Rb2GdErS4 (#164); r2SCAN+rVV10; unit cell volume (Z = 1): 215.2 Å³; volume per atom: 26.90 Å³
HfMoO5 (#62); DFT (r2SCAN); unit cell volume: 532.0 Å³; number of atoms in the cell: 28
BaSrY2Se6 (Cm); MACE-MPA-0+D3(BJ) (machine-learned potential) (remark: doubtful: it relaxed to a cell whose proportions differ from the given one's by over 8%); unit cell volume: 611.1 Å³; number of formula units Z: 2; volume per atom: 30.56 Å³
Al2TeS2 (#9); hybrid DFT (HSE06); unit cell volume: 508.0 Å³; number of formula units Z: 4